DFT results

* BaPbTiNbO6 in I4/mmm, at 1.5 GPa: PBEsol+DMFT γ 8.25 mJ/(mol K²)
* GaSc2Al3N6 in P3m1: r2SCAN lowest optical-branch frequency at the BZ center (negative for an imaginary mode) 115.6 cm⁻¹, linear CTE α_avg (300 K) 8.403 ppm/°C, average Grüneisen parameter at room temperature 1.965, constant-pressure heat capacity (Cp) at room temperature 218.4 J/(mol K), third-law entropy at 298.15 K 177.7 J/(mol K)